DFT results

Formula & Symmetry & System & Theory & Remark & Result \\
\hline
triclinic C$_{8}$H$_{11}$ClN$_{4}$S & P$\bar{1}$, #2 & - & DFT-HSE06 & - & calculated band gap 3.8 eV \\
tetragonal Ba1 O2 Y2 & I4/mmm, #139 & (100)-oriented surface, 7.9 Å film & DFT-HSE06 & doubtful: it includes the strain energy of another functional's geometry & surface energy 0.7 J/m² \\
B2 MnZn & Pm$\bar{3}$m, #221 & neutral vacancy on the manganese sublattice, Mn-rich & DFT-r2SCAN & - & unrelaxed formation energy 1.42 eV; change of net moment 3.6 μB \\
Mg4MnPd15 & P4/mmm & - & DFT-r2SCAN & - & states at the Fermi level per eV per atom of its element (Mn 3d) 0.20; states at the Fermi level per eV per atom of its element (Pd 4d) 0.97 \\
orthorhombic Ba1 Cl6 Na4 & Cmcm, #63 & - & r2SCAN+rVV10 & - & formation energy -2.4 eV per atom \\
tetragonal C5 Hf4 Ti1 & I4/m, #87 & - & DFT-r2SCAN & - & mean Bader basin volume (Hf) 10.9 Å³; mean Bader basin volume (Ti) 8.5 Å³; mean Bader basin volume (C) 13.7 Å³ \\
triclinic Cl6 Np2 Rb1 & P$\bar{1}$, #2 & - & r2SCAN+rVV10 shifted to the HSE06 gap & - & refractive index at 589 nm (at 13° from b) 1.81; refractive index at 589 nm (at 35° from a) 1.89; refractive index at 589 nm (at 10° from c) 2.12 \\
orthorhombic Ga3 Ti1 V2 & Cmmm, #65 & -1.2% uniaxial strain along [010] & r2SCAN+SOC & - & density of states within about 0.2 eV of the Fermi level 0.481 states/eV per atom; energy relative to the unstrained cell 0.768 meV/atom; uniaxial stress, positive in tension -1.374 GPa \\
cubic Ge1 Mn3 Rh4 & Im$\bar{3}$m, #229 & - & r2SCAN+rVV10 & - & volume 14 Å³ per atom \\
orthorhombic Co2 Ir1 Mo1 & Amm2, #38 & - & DFT-r2SCAN & - & log moment slope with log volume 2.37; hydrostatic bulk modulus 260 GPa \\
monoclinic Mg4 Zn7 & C2/m, #12 & - & DFT-r2SCAN & - & mean Bader basin volume (Mg) 6.9 Å³; mean Bader basin volume (Zn) 21.3 Å³ \\
monoclinic Mo1 N4 Ti2 & C2/m, #12 & - & DFT-r2SCAN & - & formation energy -1.3 eV per atom \\
monoclinic As2 O7 Ti1 & C2/c, #15 & aluminum on the titanium site & r2SCAN with HSE06 band edges & further charges may be stable & emission width at 300 K (electron capture at charge 0) 0.74 eV \\
monoclinic Ag1 C2 Ca1 O6 & C2/c, #15 & - & DFT-HSE06 & - & calculated least direct gap 1.50 eV \\
orthorhombic Ca3 N3 Ta1 & Cmcm, #63 & - & PET-OMat-S (machine-learned potential) & - & shear modulus (Hill average) 42.76 GPa; Young's modulus (Hill average) 109.0 GPa; Poisson's ratio (Hill average) 0.274; longitudinal speed of sound in a polycrystal 5.407 km/s; transverse speed of sound in a polycrystal 3.015 km/s; elastic Debye temperature 386.4 K \\
tetragonal Cu4 Ge1 P3 Sr2 & P$\bar{4}$m2, #115 & neutral vacancy on the phosphorus sublattice (5-fold site), 40-atom cell, from the pure elements & DFT-PBEsol & - & formation energy 2.8 eV \\
monoclinic C2 Nb5 & C2/c, #15 & - & PET-OMAD-S (machine-learned potential) & - & formation energy -0.4 eV per atom \\
orthorhombic Ag1 Ba1 La1 Te3 & Cmcm, #63 & - & r2SCAN+rVV10 and r2SCAN & - & electron Frohlich coupling 1.60; electron polaron binding 27 meV; electron polaron mass 0.94 m_e; hole Frohlich coupling 1.33; hole polaron binding 23 meV; hole polaron mass 0.58 m_e \\
tetragonal Cs1 P2 Pd4 Si2 Th1 & P4/mmm, #123 & - & DFT-r2SCAN & - & density 7.10 g/cm³; energy above competing phases 164 meV/atom; cohesive energy 4.63 eV/atom; states at Fermi level 0.44 per eV per atom \\
ZrPtNi3Pd & Cc & - & DFT-HSE06 & - & density of states within about 0.4 eV of the Fermi level 0.538 states/eV per atom \\
hexagonal Cu4 Ge2 Hf3 & P$\bar{6}$2m, #189 & - & DFT-r2SCAN & - & states at the Fermi level per eV per atom of its element (Hf 5d) 0.62; states at the Fermi level per eV per atom of its element (Cu 3d) 0.098; states at the Fermi level per eV per atom of its element (Ge 4s) 0.008; states at the Fermi level per eV per atom of its element (Ge 4p) 0.11 \\
C34H42Si4 & P-1 & - & r2SCAN + spin-orbit coupling & - & valence spin splitting 0.00 meV; valence spin splitting coefficient α 0.00 eV Å; conduction spin splitting 0.00 meV; conduction spin splitting coefficient α 0.00 eV Å \\
rhombohedral Bi1 Cl6 Na2 Rb1 & R3, #146 & - & r2SCAN+rVV10 & - & hole mass (in the ab plane) 8.8 m_e; hole mass (along c) 10 m_e \\
rhombohedral C1 Ge3 Pb6 & R3m, #160 & - & PET-OMAD-S (machine-learned potential) & - & shear modulus (Hill average) 8.66 GPa; Young's modulus (Hill average) 24.20 GPa; elastic constant C11 50.33 GPa; elastic constant C12 30.95 GPa; elastic constant C13 33.62 GPa; elastic constant C33 58.55 GPa \\
hexagonal Ba1 In9 Ir2 & P6/mmm, #191 & - & DFT-r2SCAN & - & mean Bader charge (Ba) 1.30 e; mean Bader charge (Ir) -1.36 e; mean Bader charge (In) 0.16 e \\
orthorhombic Mg1 P2 Pd4 & Cmmm, #65 & - & DFT-r2SCAN & - & width of hyperbolic range 0.00 eV; mean interband ε2 from 800 to 2500 nm 36 \\
hexagonal Ga1 Ge5 Mn6 Sc1 & P$\bar{6}$m2, #187 & - & DFT-r2SCAN & - & elastic constant (C11) 255 GPa; elastic constant (C12) 67.7 GPa; elastic constant (C13) 62.7 GPa; elastic constant (C33) 280 GPa; elastic constant (C44) 84.7 GPa \\
monoclinic Al1 La2 Ni2 Zn3 & Cm, #8 & (010)-oriented surface, top layer Al1 La2 Ni2 Zn3, then Al1 La2 Ni2 Zn3 & DFT-r2SCAN & - & outer atoms move out from slab middle (La) -0.01 Å; outer atoms move out from slab middle (Ni) -0.17 Å; outer atoms move out from slab middle (Zn) -0.10 Å; outer atoms move out from slab middle (Al) -0.06 Å \\
tetragonal Al1 In1 S4 Zn1 & I$\bar{4}$, #82 & - & DFT-PBEsol & - & volume 22 Å³ per atom \\
stannite CuZn$_{2}$GaS$_{4}$ & - & pair of Cu_Zn and Zn_Cu antisite defects, charge: 0 & DFT-r2SCAN & - & energy to exchange two nearby atoms 0.30 eV \\
In8C & R-3m & - & DFT-r2SCAN & - & formation energy 0.3 eV per atom \\
orthorhombic B1 Hf4 N2 & Cmcm, #63 & - & DFT-r2SCAN & - & unscreened plasma energy of free electrons 3.20 eV; least unscreened plasma energy over polarisations 2.80 eV; lowest plasmon 19.84 eV; plasmonic quality −ε1/ε2 at 633 nm 0.06; sunlight absorbed by an opaque piece 47 %; daylight through a 10 nm film 33 % \\